Computed values

| Formula | Space group | Functional | Result | observed |
|---|---|---|---|---|
| 1T-hafnium disulphide | P3̄m1 | r2SCAN+rVV10 shifted to the HSE06 gap | refractive index at long wavelengths 2.75; electronic permittivity 7.59; refractive index at 589 nm 3.07; birefringence at long wavelengths 0.363; birefringence at 589 nm 0.489; onset of direct absorption at 1 per μm 2.78 eV | refractive index = 2.49, electronic permittivity = 5.3 (CdI2 type, in the basal plane, 298 K, infrared reflectance) |
| SnGe₆Se₈ | R3̄ | r2SCAN+rVV10 shifted to the HSE06 gap | refractive index at long wavelengths 3.51; electronic permittivity 12.3; refractive index at 589 nm 4.49; birefringence at long wavelengths 0.549; birefringence at 589 nm 1.475; onset of direct absorption at 1 per μm 1.02 eV | - |
| YBiOS2 | P4/nmm | r2SCAN shifted to the HSE06 gap with spin–orbit coupling | refractive index at long wavelengths 4.10; electronic permittivity 16.8; refractive index at 589 nm 4.17; birefringence at long wavelengths 1.854; birefringence at 589 nm 1.583; onset of direct absorption at 1 per μm 0.52 eV | - |
| KNa(OH)₂ | I4/mcm | r2SCAN shifted to the HSE06 gap | refractive index at long wavelengths 1.51; electronic permittivity 2.27; refractive index at 589 nm 1.52; birefringence at long wavelengths 0.013; birefringence at 589 nm 0.011; Abbe number 54 | - |
| C₁₀H₁₈O₁₀Sr | P1̄ | r2SCAN+rVV10 shifted to the HSE06 gap | refractive index at long wavelengths 1.56; electronic permittivity 2.44; refractive index at 589 nm 1.57; birefringence at long wavelengths 0.077; birefringence at 589 nm 0.081; Abbe number 67 | - |
| Pb₂ScPaS₆ | R3 | r2SCAN+rVV10 shifted to the HSE06 gap | refractive index at long wavelengths 2.77; electronic permittivity 7.65; refractive index at 589 nm 3.04; birefringence at long wavelengths 0.103; birefringence at 589 nm 0.132; onset of direct absorption at 1 per μm 2.76 eV | - |
| C₄H₈ClCuOS | P2₁/c | r2SCAN+rVV10 shifted to the HSE06 gap | refractive index at long wavelengths 1.77; electronic permittivity 3.14; refractive index at 589 nm 1.80; birefringence at long wavelengths 0.018; birefringence at 589 nm 0.019; Abbe number 37 | - |
| Cu(O2)(SeO3) | P212121 | r2SCAN shifted to the HSE06 gap | refractive index at long wavelengths 2.10; electronic permittivity 4.43; refractive index at 589 nm 2.48; birefringence at long wavelengths 0.455; birefringence at 589 nm 0.847; onset of direct absorption at 1 per μm 2.41 eV | - |